Simulation summary

## orthorhombic PtMgH4 (Immm)
r2SCAN meta-GGA results
unit cell volume: 120.6 Å³
number of atoms in the cell: 12

## trigonal Sn3SiGe5C9 (P31m)
DFT (PBEsol) results
cell volume V (18 atoms): 234.7 Å³

## tetragonal KRb2OBr (P4/mmm)
r²SCAN+rVV10 results
unit cell volume: 152.3 Å³
number of atoms in the cell: 5

## monoclinic SnYTe3 (C2/m)
r²SCAN+rVV10 results
cell volume (Z = 4): 663.6 Å³